Al$_{0.58}$Si$_{0.35}$Ba$_{0.07}$O$_{0.82}$N$_{0.55}$ glass
functional: r2SCAN+rVV10
remark: a learned potential made the glass
phonon entropy at room temperature: 1.61 k_B per atom
zero-point energy per atom: 95.7 meV atom⁻¹

Mo$_{20}$W$_{80}$ glass
functional: DFT (r2SCAN)
remark: a learned potential made the glass; some cells are partly ordered
phonon entropy at room temperature: 4.43 k_B per atom
zero-point energy per atom: 26.9 meV atom⁻¹

Te$_{67}$Ge$_{20}$Sb$_{13}$ glass
functional: r2SCAN+rVV10
remark: a learned potential made the glass
phonon entropy at room temperature: 5.88 k_B per atom
zero-point energy per atom: 18.3 meV atom⁻¹

SiO$_{2}$-Al$_{2}$O$_{3}$-B$_{2}$O$_{3}$ glass (molar ratio 68.4:23.7:7.9)
functional: r2SCAN+rVV10
remark: a learned potential made the glass
phonon entropy at room temperature: 1.66 k_B per atom
zero-point energy per atom: 103 meV atom⁻¹